We ran HSE06 on TaNbN2 (space group P-3m1) (+1.5% biaxial strain in the (11-20) plane) and found that its theoretical band gap is 0.00 eV.
When the triclinic Fe7Mn2Si3 (010) surface (space group P-1, triclinic) is calculated with RPBE (remark: on the MnFe side of (010), next to Fe and Mn), the energy of N2's fragments side by side in RPBE is -1.12 eV.
We ran HSE06 on monoclinic Yb3Li4Si2N6 (space group C2/m, monoclinic) and found that its theoretical band gap is 1.59 eV.
We ran r2SCAN on rhombohedral EuNaS2 (space group R-3m, rhombohedral) and found that its mean Bader charge (Na) is 0.87 e, its mean Bader charge (Eu) is 1.76 e and its mean Bader charge (S) is -1.31 e.
We ran r2SCAN on monoclinic IrYLaGe2 (space group C2/m, monoclinic) and found that its interband ε2 (3 eV) is 12 and its interband ε2 (5 eV) is 10.
When cubic GaCuIrMn (space group F-43m, cubic) is calculated with r2SCAN, the interband ε2 (0.5 eV) is 42, the interband ε2 (0.75 eV) is 31, the interband ε2 (1 eV) is 34, the interband ε2 (1.25 eV) is 35, the interband ε2 (1.5 eV) is 26 and the interband ε2 (2 eV) is 25.
When tetragonal GaZn2Pt3 (space group P4/mmm, tetragonal) is calculated with optB86b-vdW, the theoretical band gap is 0.00 eV.
When monoclinic AuMnCl4 (space group C2/c, monoclinic) is calculated with r²SCAN+U+rVV10, the electron effective mass is 7.00 m_e.
We ran r²SCAN+rVV10 on rocksalt CeAs and found that its mean Bader basin volume (Ce) is 21.8 Å³ and its mean Bader basin volume (As) is 33.7 Å³.
We ran rSCAN on MgPb3Sn2Se6 (space group P3m1) (remark: doubtful: the gap is so narrow that the bands may be inverted) and found that its electron effective mass is 0.23 m_e.
When rocksaline MoMgN2 (shear strain of +6.75% between the [0001] and [11-20] directions) is calculated with r²SCAN+D3(BJ), the lowest optical phonon at the zone centre (negative if imaginary) is 118.9 cm⁻¹, the mean electronic relative permittivity is 11.17 and the long-wavelength refractive index (mean over directions) is 3.342.
When trigonal Cu11Ti16P16S8 (space group P-3m1, trigonal) is calculated with r2SCAN, the formation energy is -0.96 eV/atom.
When rhombohedral Zr4O (space group R-3, rhombohedral) is calculated with r2SCAN, the elongation of the equilibrium shape is 1.03, the flatness of the equilibrium shape is 1, the share of the equilibrium shape on its main form of face is 32 %, the mean surface energy of the equilibrium shape is 1.851 J/m², the formation energy of a 5 nm particle is -0.941 eV per atom and the sphericity of the equilibrium shape is 0.95.
We ran MGGAC on trigonal VTiZrS6 (space group P3m1, trigonal) and found that its magnetic moment is 0.11 μB/atom.
We ran r²SCAN+rVV10 with HSE06 band edges on a film of Tl(0001) on rock salt-type BaO(001) and found that its electron barrier is 1.42 eV.
We ran HSE06 on tetragonal ZrBaLi2S4 (space group I-42m, tetragonal) and found that its theoretical least direct gap is 3.81 eV and its theoretical band gap with spin-orbit coupling is 3.60 eV.